DFT results

compound  symmetry  method  remark  result
Co3CuAl4  P2/m  DFT-r2SCAN  -  volume of the unit cell (8 atoms) 94.78 Å³
LaFeSiH  Pnma, no. 62  DFT-r2SCAN  -  volume of the unit cell (16 atoms) 272.2 Å³; volume per atom 17.01 Å³
SiGeBi2Te6  P31m  BEEF-vdW  -  volume of the unit cell 373.5 Å³; number of formula units Z 1
Li3Ga2  R-3m  DFT-PBEsol  -  volume of the unit cell (hexagonal axes) 219.7 Å³; number of atoms in the cell 15; volume per atom 14.65 Å³
Pd2NiSn  P4/mmm  DFT-PBEsol  -  volume of the unit cell 58.77 Å³; number of atoms in the cell 4
HgIn₂S₄  Fd3̄m, no. 227  HSE06+D3  -  volume of the unit cell (Z = 8) 1255 Å³; volume per atom 22.41 Å³
Al₆N₅As  P31m, no. 157  DFT-r2SCAN  -  volume of the unit cell 142.8 Å³; number of atoms in the cell 12; volume per atom 11.90 Å³
Y₂Sc₃  I4/mmm, no. 139  PET-OMAD-S (machine-learned potential)  -  volume of the unit cell (10 atoms) 263.3 Å³
Ba₃BeN₂O  P4/mmm, no. 123  HISS+SOC  -  volume of the unit cell 142.6 Å³; number of formula units Z 1; volume per atom 20.37 Å³
Zr3ZnIn2  P4/mmm  BEEF-vdW  -  volume of the unit cell (6 atoms) 127.1 Å³; volume per atom 21.19 Å³
IrPdCo2Si2  P4mm  HSE12  doubtful: it relaxed to a cell whose proportions differ from the given one's by over 8%  volume of the unit cell (Z = 1) 77.52 Å³
Mg₂LaCdP₃  P6₃/mmc, no. 194  DFT-r2SCAN  -  volume of the unit cell (14 atoms) 336.0 Å³
TcMn₂B₄  Immm, no. 71  DFT-r2SCAN  -  volume of the unit cell (14 atoms) 118.6 Å³
LaCoIn₂Bi  P4/mmm, no. 123  PET-OMat-S (machine-learned potential)  -  volume of the unit cell (5 atoms) 131.2 Å³
CuCoAl2  I4/mmm  PET-OMat-S (machine-learned potential)  -  volume of the unit cell 198.3 Å³; number of atoms in the cell 16
MgTa₂Ru₅B₂  P4/mbm, no. 127  DFT-r2SCAN  -  volume of the unit cell (Z = 2) 258.8 Å³
tetragonal Ni₃P  -  PET-OMat-S (machine-learned potential)  -  volume of the unit cell (Z = 8) 348.3 Å³; volume per atom 10.89 Å³
Ta₃Ru₂Ir₅Cu₁₀  P4/mmm, no. 123  DFT-PBE  -  volume of the unit cell (20 atoms) 273.2 Å³; volume per atom 13.66 Å³
pyrochlore Lu₂Pt₂O₇  -  PET-OMAD-S (machine-learned potential)  -  volume of the unit cell 1013 Å³; number of formula units Z 8; volume per atom 11.52 Å³
SrV2B6  Immm  DFT-r2SCAN  -  volume of the unit cell (Z = 2) 179.6 Å³
ScAgOSe  P4/nmm  DFT-HSE06  -  volume of the unit cell (Z = 2) 133.2 Å³; volume per atom 16.65 Å³
AlInSb₂  P4̄m2, no. 115  DFT-PBE  -  volume of the unit cell (4 atoms) 133.9 Å³
Mg₂PbSnS₄  P2/m, no. 10  DFT-PBEsol  -  volume of the unit cell (8 atoms) 169.3 Å³
KLiCdO₂  C2/m, no. 12  DFT-r2SCAN  -  volume of the unit cell 292.4 Å³; number of formula units Z 4